Calculated properties

Formula, Space group, Functional, Remark, Result
STeZn2, R3m, DFT (r2SCAN), -, cell volume V (hexagonal axes) 574.4 Å³; number of formula units Z 6; volume per atom 23.93 Å³
ClPrTe, P4/nmm, r²SCAN+rVV10, -, cell volume V 165.7 Å³; number of atoms in the cell 6; volume per atom 27.62 Å³
MnHfO4, P2/c, r²SCAN+U, -, cell volume V 123.0 Å³; number of formula units Z 2
Mo2CuAl2Ga, I4/mmm, DFT (PBEsol), -, cell volume V (24 atoms) 351.7 Å³
beta-Y2Si2O7, C2/m, MACE-MPA-0 (machine-learned potential), -, cell volume V 296.0 Å³; number of formula units Z 2
Cs2SrSnGeTe4, Cm, DFT (r2SCAN), -, cell volume V 723.0 Å³; number of formula units Z 2; volume per atom 40.17 Å³
Al3AsGa3P5, P1, SevenNet-l3i5 (machine-learned potential), -, cell volume V (Z = 1) 254.7 Å³
BiO6Sc3, P21/c, r²SCAN+rVV10, -, cell volume V 1008 Å³; number of formula units Z 8; volume per atom 12.60 Å³
rutile germanium dioxide, -, DFT (r2SCAN), -, cell volume V (6 atoms) 56.07 Å³
La4MgZn, P4/mmm, r²SCAN+D4, -, cell volume V 185.6 Å³; number of formula units Z 1
Al4Ce2PdPt5, Cmmm, DFT (PBEsol), -, cell volume V 419.7 Å³; number of formula units Z 2
Ga5Pd3Si, Imm2, DFT (r2SCAN), -, cell volume V 305.1 Å³; number of formula units Z 2; volume per atom 16.95 Å³
VSnS4, P2/m, DFT (LDA), -, cell volume V 111.9 Å³; number of formula units Z 1
Hf2N3Ru, Immm, DFT (r2SCAN), -, cell volume V (Z = 2) 133.4 Å³; volume per atom 11.12 Å³
Ag2O4V, Imma, DFT (r2SCAN), -, cell volume V 368.2 Å³; number of formula units Z 4
Sb2Se, P4/nmm, rev-vdW-DF2, -, cell volume V 171.5 Å³; number of atoms in the cell 6; volume per atom 28.58 Å³
Ti3VAl2N2, P3m1, r²SCAN+D3(BJ), -, cell volume V (Z = 1) 99.63 Å³
Au2LiSn, Fm-3m, r²SCAN+rVV10, -, cell volume V 284.1 Å³; number of atoms in the cell 16
t-selenium, -, optB88-vdW, -, cell volume V 78.67 Å³; number of atoms in the cell 3; volume per atom 26.22 Å³
AlCrO3, R32, hybrid DFT (HSE06), -, "cell volume V (hexagonal axes, Z = 6) 271.2 Å³; volume per atom 9.040 Å³"
YScF6, P21/m, DFT (r2SCAN), -, cell volume V (Z = 4) 370.9 Å³
N10Si2V7, P63/mmc, DFT (r2SCAN), -, cell volume V (38 atoms) 345.4 Å³
Al3B8Fe7, P6/mmm, DFT (r2SCAN), -, cell volume V (Z = 1) 154.4 Å³; volume per atom 8.580 Å³
MnO6Ti2Zn, R3, r²SCAN+U, -, "cell volume V (hexagonal axes, 30 atoms) 315.6 Å³; volume per atom 10.52 Å³"
Y2S3 (yttrium sulfide), R-3c, DFT (PBEsol), -, "cell volume V (hexagonal axes, Z = 6) 738.5 Å³"
GaInSe4Tl2, I-42m, DFT (PBE), -, cell volume V 460.1 Å³; number of formula units Z 2
CoGa2O4 (cobalt gallate), Fd-3m, r²SCAN+U, -, cell volume V (Z = 8) 583.0 Å³
Ni3Sb2, Ibam, HISS, -, cell volume V 304.8 Å³; number of atoms in the cell 20
Co2PtSi6, Immm, DFT (PBE), -, cell volume V 250.9 Å³; number of formula units Z 2; volume per atom 13.94 Å³
parascandolaite (potassium magnesium fluoride), -, r²SCAN+rVV10, -, cell volume V 62.20 Å³; number of atoms in the cell 5; volume per atom 12.44 Å³
CoSi2Ta, Pmmm, DFT (PBE), doubtful: it relaxed to a cell whose proportions differ from the given one's by over 8%, cell volume V (Z = 1) 53.63 Å³
BaSiF6, R-3, DFT (r2SCAN), -, "cell volume V (hexagonal axes, Z = 3) 311.5 Å³"